Task: estimate the r2SCAN result for WB on O-terminated diamond(001).
Answer: areal energy density of the interface -1.20 J/m^2

Q: What does r2SCAN give for the VPt3/c-BN(001) metal-semiconductor junction?
A: The areal energy density of the interface is 3.19 J/m^2.

Q: What does r2SCAN give for Ca on Ga2AsSb(110)?
A: The areal energy density of the interface is -2.98 J/m^2.

Task: estimate the r2SCAN result for the Ni3B/3C-SiC(001) metal-semiconductor junction.
Answer: areal energy density of the interface 1.56 J/m^2

Task: estimate the r2SCAN result for ZrVSi on InAlP2(001).
Answer: areal energy density of the interface -0.96 J/m^2

Task: estimate the r2SCAN result for the Cu/AlAs(110) metal-semiconductor junction.
Answer: areal energy density of the interface 1.19 J/m^2

Q: What does r2SCAN give for the YIn3/O-terminated diamond(001) metal-semiconductor junction?
A: The areal energy density of the interface is -3.48 J/m^2.

Q: What does r2SCAN give for the Zr2Ga/InAs(001) metal-semiconductor junction?
A: The areal energy density of the interface is -0.27 J/m^2.